PBEsol gives FrKBr2 (R-3m) a unit-cell volume (hexagonal axes) of 501.2 Å³, a number of formula units Z of 3 and a volume per atom of 41.76 Å³.